{"compound": "Pt₃In₂Si", "space_group": "Cmcm, no. 63", "method": "r2SCAN", "plasma frequency [eV]": 5.18, "rms Fermi velocity [×10⁵ m/s]": 8.00, "resistivity times mean free path [×10⁻¹⁶ Ω m²]": 15.9, "lowest plasma frequency [eV]": 4.35, "highest plasma frequency [eV]": 5.61, "resistivity times mean free path along best axis [×10⁻¹⁶ Ω m²]": 13.2}
{"compound": "GaTiF₅", "space_group": "C2/c, no. 15", "method": "r2SCAN+U", "mean electron mass [m_e]": 7.50}